Simulation summary

With HSE06, we obtain for the Zn_Al-Mg_Al associate in AlN a total spin moment for q = 0 of 2 Bohr magnetons, a total spin moment for q = -1 of 1 Bohr magnetons and a total spin moment for q = -2 of 0 Bohr magnetons.

With HSE06, we obtain for the Sn_In-Be_Ga associate in CuAu-I ordered GaInAs2 (compositionally ordered alloy) (remark: Be_Ga–Sn_In(0) can rearrange into a lower defect) a total spin moment for q = 0 of 0 Bohr magnetons.

With HSE06, we obtain for Be_B in BN in F-43m a total spin moment for q = -1 of 0 Bohr magnetons.

With HSE06, we obtain for N on O's site in cubic Y2O3 in Ia-3 a total spin moment for q = +4 of 1 Bohr magnetons, a total spin moment for q = +2 of 1 Bohr magnetons, a total spin moment for q = 0 of 1 Bohr magnetons and a total spin moment for q = -1 of 0 Bohr magnetons.

Calculations on the B_C-B_C associate in 4H-SiC with HSE06 yield a total spin moment for q = +1 of 1 Bohr magnetons, a total spin moment for q = 0 of 0 Bohr magnetons, a total spin moment for q = -1 of 1 Bohr magnetons and a total spin moment for q = -2 of 0 Bohr magnetons.

With HSE06, we obtain for the P_Se-N_Se associate in 2H-WSe2 a total spin moment for q = 0 of 0 Bohr magnetons.

With HSE06, we obtain for N_O in ZrSiO4 in I4_1/amd (remark: the host may rearrange around N_O(+4)) a total spin moment for q = +4 of 1 Bohr magnetons.

Calculations on V_Si in α-quartz SiO2 in P3_221 with HSE06 (remark: the host may rearrange around v_Si(-2)) yield a total spin moment for q = -2 of 0 Bohr magnetons.